Crystal	Space group	Method	Absorption cross section per particle volume (C_abs/V) for a small sphere immersed in water, 400 to 700 nm [μm²/μm³]	Absorption cross section per particle volume (C_abs/V) for a small sphere immersed in water, 700 to 1350 nm [μm²/μm³]
Nb12RhPt3	Pmmm	r2SCAN	9.3	2.8
IrAgZn2	P4/mmm	r2SCAN	24	5.6
Ni20AlB14	Fm-3m	r2SCAN	20	5.7
Pr3Tl	Pm-3m	r2SCAN	19	4.0
Rh3SnB	I4/mcm	r2SCAN	14	4.0
SrY2In3	P4/mmm	r2SCAN	17	5.0
LaY2Sn7	Cmmm	r2SCAN	14	3.4
CaYCuZn	F-43m	r2SCAN	28	8.2
Ag5AuTe4	C2/m	r2SCAN+rVV10	13	6.9
BaMg2AuGa	I4mm	r2SCAN	22	4.8
Ca3Rh8In	R3m	r2SCAN	15	3.1
Pd2AgAl	P4/mmm	r2SCAN	27	4.2
Ba2PdCu2	C2/m	r2SCAN	22	8.2
In10GaSn4	I4/m	r2SCAN	9.4	2.3
Ni2RuAl3	P4/mmm	r2SCAN	23	6.7
Pd3CuZn2	P4/mmm	r2SCAN	21	5.4
Tm6Zn23	Fm-3m	r2SCAN	12	3.5
YPt2Si2	P4/nmm	r2SCAN	20	7.9
Sc2InC MAX phase	-	r2SCAN	21	6.0
TaPt8Ga2	C2/m	r2SCAN	10	4.3
Heusler LuPd2In	-	r2SCAN	35	3.7
Sc3Mg2Cu	P4/mmm	r2SCAN	27	6.2
HgPdRh2O6	Cmmm	r2SCAN	9.6	8.6
HoCoGe2	Cmcm	r2SCAN	15	8.1
CaLa2Pt	Cmcm	r2SCAN	30	5.0
SrPd6Ag6	Immm	r2SCAN	24	5.7
CaAu4InGa2	R-3m	r2SCAN	12	2.8
FePtAl2	P4/mmm	r2SCAN	15	8.8
CeRuSn	C2/m	r2SCAN	13	4.7
Y4PtAu3	Pmm2	r2SCAN	28	5.4
YSc	Pmma	r2SCAN	18	6.1
Ti5MnRu4	P4/mmm	r2SCAN	7.1	3.3